Simulation summary

## BSe, isolated sheet, bilayer, 0° twist, Se atop B
rVV10 results
interlayer binding energy Eb of the two sheets: 0.346 J/m^2

## Sb2S2Te, sheet, two layers, parallel, S over Sb
r2SCAN+D3(BJ) results
interlayer binding energy Eb of the two sheets: 0.294 J/m^2